Computed values

rhombohedral Mg₃ZnO₄ [R-3m] by PBEsol => formation energy -2.46 eV per atom